DFT results

Task: estimate the r2SCAN+SOC result for TaNb4N5 (No. 38).
Answer: volume of the conventional unit cell 216.9 Å³, number of formula units Z 2 and volume per atom 10.84 Å³